formula & space group & case & theory & remark & (2+/1+) double donor level above the valence band [eV] & (2+/1+) double donor level below the conduction band [eV] & (1+/0) donor level above the valence band [eV] & (1+/0) donor level below the conduction band [eV] \\
\hline
InBa2SbSe5 & Cmc21 & antisite Sb on the In sublattice (Sb_In) & r²SCAN+rVV10 with HSE06 band edges & further charges may be stable; By its imaginary polar vibration the perfect crystal would distort at 0 K, and these numbers are for the undistorted form & 0.35 & 1.12 & 0.45 & 1.02 \\